DFT results

CuMgO2 (space group I41/amd), at 300 K by r²SCAN → median group velocity of heat-carrying phonons along the direction of lowest thermal conductivity 3.1 km s⁻¹, median relaxation time of heat-carrying phonons along the lowest-κ direction 110 ps